Calculated properties

Gd6IrO12 (R-3, No. 148), 600 K
functional: r2SCAN meta-GGA
cubic forces at classical thermal displacements percent of harmonic: 20
four phonon percent of heat carrying phonons scattering: 11
tunnelling percent of conductivity: 22

NaTm(SO4)2 (P21/m), at 300 K
functional: r2SCAN meta-GGA
cubic forces at classical thermal displacements percent of harmonic: 12
four phonon percent of heat carrying phonons scattering: 19
tunnelling percent of conductivity: 18

La3PdO6 (R-3), at 600 K
functional: r2SCAN meta-GGA
cubic forces at classical thermal displacements percent of harmonic: 22
four phonon percent of heat carrying phonons scattering: 8
tunnelling percent of conductivity: 21

La3BeVS7 (P63), at 300 K
functional: r2SCAN meta-GGA
cubic forces at classical thermal displacements percent of harmonic: 19
four phonon percent of heat carrying phonons scattering: 5
tunnelling percent of conductivity: 12

MgAsS3 (C2/m), at 600 K
functional: r²SCAN+rVV10
cubic forces at classical thermal displacements percent of harmonic: 24
four phonon percent of heat carrying phonons scattering: 11
tunnelling percent of conductivity: 8

Cs4CaNi3F12 (R-3m, No. 166), 300 K
functional: r²SCAN+U
cubic forces at classical thermal displacements percent of harmonic: 26
four phonon percent of heat carrying phonons scattering: 10
tunnelling percent of conductivity: 18

GeO2 (Pna21), at 300 K
functional: r2SCAN meta-GGA
cubic forces at classical thermal displacements percent of harmonic: 15
four phonon percent of heat carrying phonons scattering: 36
tunnelling percent of conductivity: 4

hexagonal LaBr3 (P63/m), at 300 K
functional: r²SCAN+rVV10
cubic forces at classical thermal displacements percent of harmonic: 17
four phonon percent of heat carrying phonons scattering: 6
tunnelling percent of conductivity: 11